DFT results

double perovskite IrZnLa2O6 by r2SCAN meta-GGA → La-projected mean phonon frequency 124 cm^-1, Zn-projected mean phonon frequency 178 cm^-1, Ir-projected mean phonon frequency 184 cm^-1, O-projected mean phonon frequency 384 cm^-1
GaFe6Ge (#123) by r2SCAN meta-GGA → Fe-projected mean phonon frequency 210 cm^-1, Ga-projected mean phonon frequency 190 cm^-1, Ge-projected mean phonon frequency 183 cm^-1
Zn2SrSb2 (#164) by r2SCAN+rVV10 → Sr-projected mean phonon frequency 106 cm^-1, Zn-projected mean phonon frequency 118 cm^-1, Sb-projected mean phonon frequency 115 cm^-1
Li3NaGeO4 (#88) by r2SCAN meta-GGA → Na-projected mean phonon frequency 159 cm^-1, Li-projected mean phonon frequency 434 cm^-1, Ge-projected mean phonon frequency 298 cm^-1, O-projected mean phonon frequency 429 cm^-1
Al2Ca3P4 (#15) by r2SCAN meta-GGA → Ca-projected mean phonon frequency 167 cm^-1, Al-projected mean phonon frequency 301 cm^-1, P-projected mean phonon frequency 255 cm^-1
AlGaCu2O4 (#164) by r2SCAN meta-GGA → Cu-projected mean phonon frequency 169 cm^-1, Ga-projected mean phonon frequency 251 cm^-1, Al-projected mean phonon frequency 409 cm^-1, O-projected mean phonon frequency 516 cm^-1
CuGdO3 (#62) by r2SCAN meta-GGA → ⟨ωph⟩ 332 cm^-1, Debye characteristic temperature from the first moment of the phonon spectrum 637 K, largest phonon DOS gap 0 cm^-1, ZPVE 61.8 meV/atom, cv at 298 K 0.366 kJ/(kg K)
BiAuNa2 (#63) by r2SCAN+rVV10 → Na-projected mean phonon frequency 131 cm^-1, Au-projected mean phonon frequency 64 cm^-1, Bi-projected mean phonon frequency 77 cm^-1
MgAgF6 (#2) by r2SCAN meta-GGA → Ag-projected mean phonon frequency 239 cm^-1, Mg-projected mean phonon frequency 310 cm^-1, F-projected mean phonon frequency 285 cm^-1
In2Ba3As4 (#12) by r2SCAN+rVV10 → Ba-projected mean phonon frequency 80 cm^-1, In-projected mean phonon frequency 111 cm^-1, As-projected mean phonon frequency 131 cm^-1
vanadium aluminum carbide MAX phase by r2SCAN meta-GGA → V-projected mean phonon frequency 290 cm^-1, Al-projected mean phonon frequency 276 cm^-1, C-projected mean phonon frequency 653 cm^-1
MnCs4Se4 (#68) by r2SCAN+rVV10 → ⟨ωph⟩ 91 cm^-1, Debye characteristic temperature from the first moment of the phonon spectrum 175 K, largest phonon DOS gap 81 cm^-1, ZPVE 17.0 meV/atom, cv at 298 K 0.242 kJ/(kg K)
niobium indium carbide MAX phase by r2SCAN meta-GGA → Nb-projected mean phonon frequency 200 cm^-1, In-projected mean phonon frequency 120 cm^-1, C-projected mean phonon frequency 574 cm^-1
MgV2O6 (Amm2) by r2SCAN meta-GGA → Mg-projected mean phonon frequency 321 cm^-1, V-projected mean phonon frequency 371 cm^-1, O-projected mean phonon frequency 452 cm^-1
MnCs2F5 (#123) by r2SCAN+U → Cs-projected mean phonon frequency 60 cm^-1, Mn-projected mean phonon frequency 300 cm^-1, F-projected mean phonon frequency 258 cm^-1
orthorhombic europium(II) iodide (#61) by r2SCAN+rVV10 → Eu-projected mean phonon frequency 74 cm^-1, I-projected mean phonon frequency 73 cm^-1